Calculated properties

Crystal  Space group  Method  Result
PbGe₃O₈  P2/m  r2SCAN meta-GGA  unit-cell volume 124.8 Å³; number of atoms in the cell 12; volume per atom 10.40 Å³
In₃PAs₂  P3m1  PET-OMat-S (machine-learned potential)  unit cell volume (Z = 1) 171.4 Å³
CdZn₃S₂Se₂  Cm  vdW-DF2  conventional cell volume 402.8 Å³; number of formula units Z 2; volume per atom 25.18 Å³
BiBa₂  I4/mmm  DFT (PBEsol)  conventional cell volume (Z = 4) 514.3 Å³
Rh₃MgLa₂Sb₄  P4̄m2  r2SCAN meta-GGA  volume of the unit cell 227.0 Å³; number of atoms in the cell 10
ZnMg  P6̄m2  r2SCAN meta-GGA  unit cell volume 35.90 Å³; number of formula units Z 1
KMg4PAs2  P4/mmm  PET-OMAD-S (machine-learned potential)  conventional cell volume (8 atoms) 192.7 Å³
PbGe3TeSe3  Cm  DFT (PBE)  conventional cell volume 450.1 Å³; number of atoms in the cell 16